Calculated properties

Q: What does hybrid DFT (HSE06) give for the vacancy-hydrogen pair (V_Hf–Hᵢ) in hafnon (hafnium silicate) (remark: the host may rearrange around v_Hf–H_i(+1))?
A: The metastable (1+/0) CTL above the VBM is 1.57 eV and the metastable (1+/0) CTL below the CBM is 5.67 eV.

Task: estimate the hybrid DFT (HSE06) result for the lanthanum-lanthanum pair (LaHf–LaHf) in monoclinic hafnium oxide.
Answer: metastable (1-/2-) CTL above the VBM 0.96 eV and metastable (1-/2-) CTL below the CBM 4.73 eV

Q: What does DFT (r2SCAN) give for Ge on Al's site next to N on O's site in alpha-Al2O3 (space group R-3c)?
A: The metastable (3+/2+) CTL above the VBM is -0.27 eV, the metastable (0/1-) CTL above the VBM is 5.72 eV and the metastable (1-/2-) CTL above the VBM is 5.58 eV.

Task: estimate the hybrid DFT (HSE06) result for the hafnium-vacancy pair (HfY–VY) in bixbyite yttrium oxide.
Answer: metastable (0/1-) CTL above the VBM 1.42 eV, metastable (0/1-) CTL below the CBM 4.24 eV, metastable (1-/2-) CTL above the VBM 1.38 eV and metastable (1-/2-) CTL below the CBM 4.28 eV

Task: estimate the hybrid DFT (HSE06) result for P on Te's site next to P on Te's site in zinc-blende CdTe (space group F-43m) (remark: the host may rearrange around P_Te–P_Te(0)).
Answer: metastable (0/1-) CTL above the VBM 0.59 eV and metastable (0/1-) CTL below the CBM 0.93 eV

Q: What does hybrid DFT (HSE06) give for S on O's site next to Sn on Si's site in α-quartz SiO2 (space group P3221) (remark: S_O–Sn_Si(+3) may not be converged)?
A: The metastable (3+/2+) CTL above the VBM is 1.37 eV and the metastable (3+/2+) CTL below the CBM is 6.41 eV.

Q: What does hybrid DFT (HSE06) give for the vacancy-hydrogen pair (V_Ge–Hᵢ) in α-quartz germanium dioxide (space group P3₁21) (remark: v_Ge–H_i(-3) may not be converged; v_Ge–H_i can rearrange into a lower defect)?
A: The metastable (2-/3-) CTL above the VBM is 4.00 eV and the metastable (2-/3-) CTL below the CBM is 1.47 eV.

Q: What does hybrid DFT (HSE06) give for the nitrogen-zirconium pair (NO–ZrSc) in C-type scandium oxide?
A: The metastable (4+/3+) CTL above the VBM is 0.77 eV, the metastable (4+/3+) CTL below the CBM is 4.93 eV, the metastable (0/1-) CTL above the VBM is 5.53 eV, the metastable (0/1-) CTL below the CBM is 0.17 eV, the metastable (1-/2-) CTL above the VBM is 5.42 eV and the metastable (1-/2-) CTL below the CBM is 0.27 eV.

Task: estimate the DFT (r2SCAN) result for the arsenic-fluorine pair (As_N–Fᵢ) in GaN (gallium nitride) (remark: the host may rearrange around As_N–F_i(+1); As_N–F_i can rearrange into a lower defect).
Answer: metastable (2+/1+) CTL above the VBM -0.09 eV and metastable (1+/0) CTL above the VBM 0.97 eV

Q: What does hybrid DFT (HSE06) give for the fluorine-gallium pair (FO–GaHf) in HfZrO₄ (HZO) (space group Pc) (alloy with ordered site occupancy) (remark: the host may rearrange around F_O–Ga_Hf(-2))?
A: The metastable (1-/2-) CTL above the VBM is 4.78 eV and the metastable (1-/2-) CTL below the CBM is 0.80 eV.

Task: estimate the DFT (r2SCAN) result for a nitrogen monovacancy (VN) in beta-silicon nitride (space group P6₃/m).
Answer: metastable (3+/2+) CTL above the VBM 0.28 eV and metastable (2+/1+) CTL above the VBM -0.51 eV

Task: estimate the DFT (r2SCAN) result for the nitrogen-antimony pair (NO–SbSn) in cassiterite (tin dioxide) (remark: N_O–Sb_Sn(+6) may not be converged; the host may rearrange around N_O–Sb_Sn(+6)).
Answer: metastable (6+/5+) CTL above the VBM 0.13 eV